formula & space group & functional & remark & result \\
\hline
Ag2Y & I4/mmm, #139 & rVV10 & - & cell volume 131.8 Å³; number of atoms in the cell 6; volume per atom 21.96 Å³ \\
SnSrAg2Se4 & I-42m, #121 & rMS-RPBEl & - & cell volume 447.9 Å³; number of formula units Z 2; volume per atom 27.99 Å³ \\
CsNaAc2O4 & P3m1 & PBEsol & - & cell volume 158.0 Å³; number of atoms in the cell 8; volume per atom 19.75 Å³ \\
Sn2Ca & P-3m1, #164 & LAK & - & cell volume 96.13 Å³; number of formula units Z 1 \\
CuSiBiS & R3m & r2SCAN & - & cell volume (hexagonal axes) 277.9 Å³; number of atoms in the cell 12 \\
Ag & - & PBE & - & cell volume (4 atoms) 72.40 Å³ \\
Pt2Si3 & P63/mmc, #194 & r2SCAN & - & cell volume (10 atoms) 159.0 Å³ \\
WPb3O6 & P21/m, #11 & PBE & - & cell volume 412.8 Å³; number of formula units Z 2 \\
Co2Gd2Si5Ge & Amm2, #38 & PET-OMat-S (machine-learned potential) & - & cell volume 323.8 Å³; number of formula units Z 2 \\
Sc2GaAl3P6 & P31m & r2SCAN & - & cell volume (12 atoms) 268.1 Å³ \\
Sc2CdO4 & Fd-3m, #227 & RPBE & - & cell volume 765.6 Å³; number of atoms in the cell 56 \\
ZnMgGe4O10 & Amm2, #38 & rigid-ion Morse (force field) & - & cell volume 342.4 Å³; number of formula units Z 2 \\
CoPtAsO6 & P312 & r²SCAN+U & - & cell volume (9 atoms) 83.79 Å³ \\
A15 Cr3Pt & Pm-3n & HSE06 & doubtful: a missing or small moment may come from starting with too little spin, or none & cell volume 97.61 Å³; number of atoms in the cell 8 \\
ZrTe2 & P-3m1, #164 & PBE & - & cell volume 97.02 Å³; number of atoms in the cell 3 \\
Al3BP4 & P-4m2 & r2SCAN & - & cell volume (8 atoms) 145.2 Å³ \\
Ca2Zn4AlGa3 & C222 & SG4 & - & cell volume 370.3 Å³; number of formula units Z 2; volume per atom 18.51 Å³ \\
UNa3Cl7 & P1, #1 & r²SCAN+U & - & cell volume 296.0 Å³; number of atoms in the cell 11 \\
C16H28N2O2Zn & C2, #5 & r²SCAN+rVV10 & - & cell volume (Z = 4) 1654 Å³ \\
AlB2-type NbB2 & P6/mmm & r²SCAN+D3(BJ)+SOC & - & cell volume (3 atoms) 27.35 Å³ \\
MnRbFrF5 & Pmmm, #47 & PBEsol & - & cell volume 163.5 Å³; number of formula units Z 1; volume per atom 20.44 Å³ \\
Ba3OS2 & P-3m1, #164 & LDA & - & cell volume (6 atoms) 160.5 Å³ \\
rhombohedral GeSe & - & r²SCAN+D4 & - & cell volume (hexagonal axes, Z = 3) 139.4 Å³; volume per atom 23.23 Å³ \\
Al5Ru3Mo3 & Cm, #8 & LDA & - & cell volume (22 atoms) 313.3 Å³ \\